Simulation summary

| crystal | symmetry | theory | states at the Fermi level [per eV per atom] |
|---|---|---|---|
| NiSi2 | Cmce | DFT (r2SCAN) | 0.31 |
| Sc12Cu5In | Immm, no. 71 | DFT (r2SCAN) | 0.71 |
| Ba3Mn2MoO9 | P-3m1, no. 164 | r²SCAN+U | 0.030 |
| LaPtGeSi2 | I4mm, no. 107 | DFT (r2SCAN) | 0.24 |
| BaMg4Cu | Pmma | DFT (r2SCAN) | 0.65 |
| MoCrB | Pmma | DFT (r2SCAN) | 0.44 |
| YbIr3B2 | P6/mmm | DFT (r2SCAN) | 0.76 |
| CaPt2Zn3 | Cmcm, no. 63 | DFT (r2SCAN) | 0.30 |
| Mn5Ga | Cmmm, no. 65 | DFT (r2SCAN) | 0.51 |
| PdGe2 | Cmce, no. 64 | DFT (r2SCAN) | 0.34 |
| La3PdPt3 | Imm2, no. 44 | DFT (r2SCAN) | 0.63 |
| Ti6Ta2Mo | P-3, no. 147 | DFT (r2SCAN) | 0.96 |